[HSE] YAsTe (No. 62): calculated smallest direct gap = 0.59 eV
[HSE] C₄H₁₀CdCl₄F₆N₂ (No. 15): calculated smallest direct gap = 5.17 eV, calculated band gap with SOC = 5.17 eV